{"compound": "Au2BiSn", "space_group": "Pmma", "method": "DFT (PBEsol)", "volume [Å³ per atom]": 23.9}